Computed values

Formula	Space group	Theory	V/N [A^3/atom]
La₂Co₃Ni₇	P6/mmm	r²SCAN	14